Simulation summary

KMg4Sb3 (space group P4/mmm); r²SCAN+SOC; cell volume: 245.1 Å³; number of formula units Z: 1
AuMo (space group P2_1/m, monoclinic); PET-OMAD-S (machine-learned potential); cell volume (Z = 2): 65.65 Å³
TlCsTe (space group P3m1, trigonal); DFT-LDA; cell volume (3 atoms): 124.3 Å³; volume per atom: 41.44 Å³
CuReO4 (space group Fd-3m); r²SCAN+U+rVV10; cell volume (Z = 8): 644.2 Å³
LaHg2 (space group P6/mmm); PET-OMAD-S (machine-learned potential) (remark: doubtful: it relaxed to a cell whose proportions differ from the given one's by over 8%); cell volume: 75.36 Å³; number of atoms in the cell: 3
hafnium carbodiimide (Hf(CN2)2) (space group C2/c, monoclinic); r²SCAN+rVV10; cell volume: 426.7 Å³; number of atoms in the cell: 28; volume per atom: 15.24 Å³
HZO (HfZrO4) (space group Pc, monoclinic); DFT (PBEsol); cell volume (12 atoms): 133.4 Å³
Nd2O3 (space group P-3m1); r2SCAN meta-GGA; cell volume: 75.73 Å³; number of formula units Z: 1